First-principles data

r2SCAN meta-GGA run on tetragonal Al1 Ge1 Li1 N4 Si1 (I-4, #82) finished: volume of the conventional unit cell = 162.4 Å³, number of formula units Z = 2, volume per atom = 10.15 Å³
r2SCAN+SOC run on Mg2ScAu (F-43m) finished: volume of the conventional unit cell (16 atoms) = 304.4 Å³
r2SCAN meta-GGA run on hexagonal Al1 C3 Ti2 W2 (P-6m2, #187) finished: volume of the unit cell (Z = 2) = 185.3 Å³, volume per atom = 11.58 Å³
MACE-MPA-0 (machine-learned potential) run on rhombohedral In3 O6 Sc1 (R3, #146) finished: unit cell volume (hexagonal axes, Z = 3) = 388.0 Å³
r2SCAN meta-GGA run on trigonal Ir1 O6 Ta2 (P-3m1, #164) finished: volume of the conventional unit cell = 93.53 Å³, number of atoms in the cell = 9
HSE06+D3(BJ) run on trigonal Pt2 S3 Te1 (P3m1, #156) (remark: doubtful: it relaxed to a cell whose proportions differ from the given one's by over 8%) finished: conventional cell volume (6 atoms) = 108.8 Å³, volume per atom = 18.13 Å³
DFT (PBEsol) run on orthorhombic Ir3 Li1 (Imm2, #44) finished: volume of the unit cell (Z = 2) = 107.7 Å³, volume per atom = 13.46 Å³
r2SCAN meta-GGA run on hexagonal Be5 Os3 Si1 (P-62m, #189) finished: unit cell volume (9 atoms) = 91.80 Å³, volume per atom = 10.20 Å³